Q: What does DFT-r2SCAN give for the Ta-Nb-Co compound Ta3Nb4Co6 [#166]?
A: The mass density is 11.3 g/cc.